Task: estimate the the Wannier-Mott model (on r2SCAN's masses and permittivity) result for perovskite HfSrS3.
Answer: Wannier-Mott exciton binding energy 0.052 eV and Wannier-Mott exciton radius 18.7 Å

Q: What does LDA give for the Ti-Cu-Ag compound Ti2Cu3Ag3 (No. 25)?
A: The density of states within about 0.2 eV of the Fermi energy is 0.728 states/eV per atom.

Q: What does HSE06+SOC give for the Si0.5Ge0.4375Sn0.0625/Si interface grown on Si(001)?
A: The barrier height for electrons going from Si0.5Ge0.4375Sn0.0625 to Si is -0.131 eV, the barrier height for holes going from Si0.5Ge0.4375Sn0.0625 to Si is 0.658 eV, the calculated bandgap of Si0.5Ge0.4375Sn0.0625 is 0.596 eV and the calculated bandgap of Si is 1.12 eV.

Task: estimate the r2SCAN result for the Fe-Pd-Pt compound FePdPt2 (No. 123).
Answer: volume-normalized absorption cross section of a small nanosphere in water (400–700 nm) 12 μm²/μm³ and volume-normalized absorption cross section of a small nanosphere in water (700–1350 nm) 3.1 μm²/μm³

Task: estimate the r2SCAN result for MoNa5O4N (No. 63).
Answer: EFG Vzz (Mo) 9.81 ×10²¹ V/m², asymmetry parameter η of the Mo EFG tensor 0.23, modulus of the molybdenum nuclear quadrupole coupling e²Qq/h 5.22 MHz, highest-frequency Mo NQR line 1.55 MHz, EFG Vzz (O) 4.04 ×10²¹ V/m² and asymmetry parameter η of the O EFG tensor 0.27

Task: estimate the r2SCAN+rVV10 result for NaCs2AsCl6 (No. 225).
Answer: E above hull 11 meV per atom, atomisation energy per atom 3.14 eV/atom and density 3.38 g/cc

Q: What does r2SCAN give for the Ba-Mg-Ag compound Ba3MgAg (No. 63)?
A: The EFG Vzz (Mg) is 0.07 ×10²¹ V/m², the asymmetry parameter η of the Mg EFG tensor is 0.31, the modulus of the magnesium nuclear quadrupole coupling e²Qq/h is 0.319 MHz, the highest-frequency Mg NQR line is 0.094 MHz, the EFG Vzz (Ag) is 2.13 ×10²¹ V/m² and the asymmetry parameter η of the Ag EFG tensor is 0.72.

Task: estimate the r2SCAN+rVV10 result for Rb4ScU3S8 (rubidium scandium uranium sulfide) (No. 166).
Answer: calculated energy gap 0.0 eV

Task: estimate the r2SCAN+rVV10 with HSE06 band edges result for Li substituting for Zn (LiZn) in ordered Mg0.5Zn0.5Se (No. 122) (remark: further charges may be stable).
Answer: charge-state transition level (0/-) referenced to the VBM 0.61 eV and charge-state transition level (0/-) under the CBM 2.45 eV

Task: estimate the HSE06 result for a neutral Si vacancy defect (VSi) (next to 3 Ti and 3 W) in Ti2WC2Si (No. 156) (48 atoms per supercell).
Answer: density of states within about 0.4 eV of the Fermi energy 0.313 states/eV per atom

Q: What does r2SCAN give for BaGeB2O6 (No. 148)?
A: The maximum phonon wavenumber is 1390 cm^-1, the frequency of the highest longitudinal optical (LO) mode at the Γ point is 1390 cm^-1, the mean phonon frequency is 528 cm^-1, the ΘD from the first moment of the phonon DOS is 1013 K, the largest gap in the vibrational density of states (VDOS) is 206 cm^-1 and the ZPVE is 98.2 meV per atom.

Q: What does r2SCAN+U shifted to the HSE06 gap give for Eu2GdUO6 (europium gadolinium uranium oxide) (No. 225)?
A: The static refractive index n(0) is 2.01, the high-frequency dielectric constant ε∞ is 4.04, the 589 nm refractive index is 2.06, the Abbe value is 25, the optical absorption edge at 1 μm⁻¹ (direct transitions only) is 3.59 eV and the calculated absorption onset relative to the band gap is 0.60 eV.

Task: estimate the PBEsol result for Au3AgBa4As2P2 (No. 44) (remark: doubtful: it relaxed to a cell whose proportions differ from the given one's by over 8%).
Answer: average volume per atom 26 Å^3/atom

Q: What does r2SCAN give for Pd2Zn5 (C2/c)?
A: The number of electrons in occupied 4d states per Pd atom is 9.6, the band center ε_4d − EF of occupied Pd states is -3.43 eV, the number of electrons in occupied 3d states per Zn atom is 10 and the band center ε_3d − EF of occupied Zn states is -7.68 eV.

Q: What does r2SCAN give for Sr3Ga2N4 (strontium gallium nitride) (No. 52) (T = 300 K)?
A: The lattice thermal conductivity along the a axis within a single 100 nm grain is 1.9 W/mK, the grain-interior phonon thermal conductivity parallel to b at 100 nm grain size is 2.6 W/mK and the phonon thermal conductivity in the c direction inside one 100 nm grain is 1.6 W/mK.

Q: What does r2SCAN+rVV10 give for a cubic ScPd3(100)/tetragonal AlInAs2(100) [zincblende (110)] stack?
A: The minimum interfacial distance is 2.45 Å and the dipole-induced potential shift at the interface is 0.06 eV.